Calculated properties

DFT-r2SCAN predicts that Hf3FeSn [P21/m] has a modulus of the Fe atomic spin moment with SO coupling of 1.45 μ_B.

DFT-HSE06 predicts that CrMo7S16 [P-6m2] has a theoretical Eg of 0.84 eV.

DFT-r2SCAN predicts that Ba2Pd3InSn4 [P-4m2] has a bare conduction-electron plasma energy Ep of 4.33 eV, a minimum unscreened plasma energy over polarizations of 3.01 eV, a position of the lowest plasmon resonance of 11.47 eV, a −Re(ε)/Im(ε) at a wavelength of 633 nm of 0.32, an absorptance averaged over the solar spectrum in the opaque limit of 41 % and a T_vis of a 10 nm film of 36 %.

r2SCAN+rVV10 gives BaPbMnSe3 [Cmcm] a NN Mn–Se separation of 2.51 angstrom, a NN Pb–Se separation of 3.02 angstrom and a NN Ba–Se separation of 3.32 angstrom.